Simulation summary

| Compound | Space group | Case | Theory | Remark | Result |
|---|---|---|---|---|---|
| HfTi2N2 | Immm, no. 71 | - | hybrid DFT (HSE06) | - | computed energy gap 0.00 eV |
| K2Na4Be2O5 | P42/mnm | Al on Be's site | r2SCAN with HSE06 band edges | - | no-phonon line energy for hole trapping by the defect in charge state 0 3.02 eV; E_rel (h⁺ capture at q = 0) 1.34 eV; mean phonon energy ħω for hole capture at q = 0 56 meV; lower-bound Huang-Rhys factor for capture of a hole by the defect with charge 0 23.8; classical hole capture barrier (q = 0) 0.53 eV; PL band maximum ħω_max for radiative capture of a VBM hole in charge state 0 1.68 eV |
| Ca2HfZrO6 | P21/c, no. 14 | V_Zr | r2SCAN with HSE06 band edges | - | zero-phonon energy for electron capture at a centre of charge 0 3.74 eV; Franck-Condon shift dFC for capture of an electron by a center of charge 0 3.33 eV |
| C2H6K3O8P | P-1, no. 2 | - | r2SCAN with spin–orbit coupling | - | r2SCAN Eg w/ SOC 5.51 eV |
| ZrSi2S6 | P21/c, no. 14 | - | r2SCAN+rVV10 | - | calculated density 2.69 g/cm^3; decomposition energy ΔEd (compound minus competing phases) 16 meV per atom; cohesive energy per atom 4.87 eV per atom |
| double perovskite Ba2YSbO6 | - | N_O | r2SCAN with HSE06 band edges | - | trap level Et − Ev (+/0) 1.32 eV; donor ionization energy (+/0) 4.40 eV; acceptor ionization energy (0/-) 2.24 eV; trap depth Ec − Et (0/-) 3.49 eV |
| tantalum arsenide (103)/distrontium germanide (001) | - | - | r2SCAN+rVV10 | this method failed a lab check: work of separation | ideal work of separation 1.57 J/m^2 |
| BaNi(PO4)2 | C2/m, no. 12 | - | GW (G0W0 from r2SCAN) | - | computed minimum direct band gap 2.55 eV; quasiparticle weight at the valence band maximum 0.68; renormalisation factor Z at the conduction-band minimum 0.67; computed Eg^SOC 2.09 eV; computed spin-orbit-corrected direct band-gap energy 2.55 eV |
| film of rhombohedral molybdenum disulfide (0001) on magnesium stannide (111) | - | - | r2SCAN+rVV10 with HSE06 band edges | - | ΔEv (MoS2 relative to Mg2Sn) -1.32 eV; ΔEc (MoS2 relative to Mg2Sn) 0.0453 eV |
| HfTe | P4/nmm, no. 129 | ε_biax = +3.6% in the (001) plane, all other strains zero | HSE06+D3(BJ) | doubtful: it relaxed to a cell whose proportions differ from the given one's by over 8% | mean density of states in a window of roughly ±0.2 eV centred on EF 0.433 states/eV per atom; Fermi velocity averaged over the Fermi surface 3.014 10⁵ m/s; energy difference ΔE with respect to the unstrained lattice 48.62 meV per atom; mean in-plane stress σ∥ (positive = tensile) 8.904 GPa |
| LaVNO | P4/mmm, no. 123 | - | DFT (r2SCAN) | - | computed energy gap 0.48 eV |
| rhombohedral perovskite LaCrO3 | - | - | r2SCAN+U shifted to the HSE06 gap | - | E_onset (direct absorption, α = 1/μm) 4.67 eV; computed excess of the optical onset over the energy gap 0.20 eV; E_onset (direct absorption, α = 10/μm) 5.28 eV; direct absorption coefficient at 589 nm 0.00 per μm; theoretical maximum power conversion efficiency of a 0.5 μm thick solar cell from direct absorption 0.0 % |